Simulation summary

compound; symmetry; method; remark; result
Sc3C; C2/m; r2SCAN; the magnetic order is undecided; magnetic moment 0.66 μB per formula unit
CaTiVCoCu; R-3m; r2SCAN; the magnetic order is undecided; magnetic moment per formula unit 0.00 μB
GaAl3P2S3; P2_1; r2SCANh; -; net moment 0.00 μB/formula unit
charge-ordered AlV2O4; -; r2SCAN; the magnetic order is undecided; total moment μ_tot 0.00 μB per formula unit
KLiSbH; P4/nmm; r2SCAN+rVV10; -; net magnetic moment 0.00 μB/formula unit
Tl2UO6; P321; r2SCAN; -; magnetic moment per formula unit 0.00 μB
Fe6ZnO8; Fm-3m; PBE+U; another spin order may be lower; magnetic moment per formula unit 22.01 μB
HBO2; Cc; r2SCAN+rVV10; -; total spin moment 0.00 μB/formula unit